Simulation summary

r²SCAN+rVV10 gives CuGa2Se3I (Cm) a ΔE_hull of 21 meV atom⁻¹, a cohesive energy per atom of 3.40 eV per atom, a crystallographic density D_x of 5.39 g/cm^3 and a ΔE_f with SOC of -0.571 eV per atom. r²SCAN+U+rVV10 gives Tl2FeSbF6 (P21/m) a ΔE_hull of 179 meV atom⁻¹, a crystallographic density D_x of 6.72 g/cm^3 and a ΔE_f with SOC of -2.006 eV per atom.